| Compound | Symmetry | Functional | Dense-line contrast of the mask [%] | Best focus (BF) difference between two pitches on the photomask [nm] |
|---|---|---|---|---|
| BaRu2Si2 | Fddd | Meep, on r2SCAN | 97.8 | 5.9 |
| FeMoN2 | P63/mmc | Meep, on r2SCAN | 97.6 | 5.8 |